First-principles data

We ran DFT-r2SCAN on B2 Co1 Fe4 P1 in I4/mcm, No. 140 and found that its site-projected magnetic moment of Fe is 2.12 μB, its site-projected magnetic moment of Co is 1.32 μB, its site-projected magnetic moment of B is -0.08 μB and its site-projected magnetic moment of P is -0.07 μB.
We ran r2SCAN+U on Cr4 Cu1 O12 in C2, No. 5 and found that its site-projected magnetic moment of Cu is -0.43 μB.
We ran DFT-r2SCAN on Li3CrV2Se6 in C2/m and found that its site-projected magnetic moment of Cr is 2.98 μB and its site-projected magnetic moment of V is 1.93 μB.
When Ba9 H1 In4 in I4/m, No. 87 is calculated with DFT-r2SCAN, the site-projected magnetic moment of In is 0.06 μB.